First-principles data

Task: estimate the PBEsol result for Ta3InC (space group Cmcm, orthorhombic).
Answer: bulk modulus 194 GPa